Simulation summary

HSE06 gives a F_S center in BiIn2GaS6 (P2_1/m) (reduced coordinates (0.46, 0.25, 0.73), position 2e) a (-1/+1) thermodynamic transition level above the valence band edge of 2.59 eV and a (-1/+1) thermodynamic transition level below the conduction band edge of 0.13 eV.

PBE0 gives Al_Hf-Y_Hf in ordered Hf0.5Zr0.5O2 (Pc) (ordered alloy) (remark: the host may rearrange around Al_Hf–Y_Hf(0)) a (-2/0) thermodynamic transition level above the valence band edge of 1.88 eV.

r²SCAN+rVV10 with HSE06 band edges gives a Te_i center in In2Te3 (I4_1md) (remark: further charges may be stable) a (-2/0) thermodynamic transition level above the valence band edge of 1.49 eV and a (-2/0) thermodynamic transition level below the conduction band edge of 0.43 eV.

HSE06 predicts that a Ho_Zn center in ZnGaON (Pca2_1) (remark: further charges may be stable; 4f levels left out) has a (0/+1) thermodynamic transition level above the valence band edge of 2.65 eV and a (0/+1) thermodynamic transition level below the conduction band edge of 0.03 eV.